Calculated properties

Calculations on Ta5Mo3 in P4/mmm with GGA-PBEsol yield a unit cell volume (Z = 1) of 133.0 Å³.
With r2SCAN meta-GGA, we obtain for Ag₆Zn₄Al in Cmcm, #63 a volume of the unit cell (Z = 4) of 708.4 Å³ and a volume per atom of 16.10 Å³.
With r2SCAN meta-GGA, we obtain for RuOs₃Al₄Si₂ in Amm2, #38 a unit-cell volume (Z = 2) of 265.6 Å³ and a volume per atom of 13.28 Å³.
With r2SCAN meta-GGA, we obtain for Sr₆Ni₃O₁₀ in Immm, #71 a cell volume V of 524.4 Å³, a number of atoms in the cell of 38 and a volume per atom of 13.80 Å³.